DFT results

At the MACE-MPA-0 (machine-learned potential) level, Mg2NbAg3 (P4/mmm) shows a unit-cell volume (Z = 1) of 108.0 Å³ and a volume per atom of 17.99 Å³.

At the PBE level, diamond-cubic germanium (Fd-3m, no. 227) shows a unit cell volume (8 atoms) of 191.7 Å³.

According to r²SCAN+rVV10, PbIn2O4 (lead indium oxide) (R-3m, no. 166) has a conventional cell volume (hexagonal axes) of 335.4 Å³ and a number of formula units Z of 3.

At the optB88-vdW level, TiNbAlC (titanium niobium aluminum carbide) (P-3m1, no. 164) shows a unit cell volume (8 atoms) of 115.7 Å³.